| Formula | Symmetry | Functional | Conventional cell volume [Å³] | Number of formula units Z | Volume per atom [Å³] |
|---|---|---|---|---|---|
| W2CSi | Pmn21 | MACE-MPA-0 (machine-learned potential) | 102.4 | 2 | 12.80 |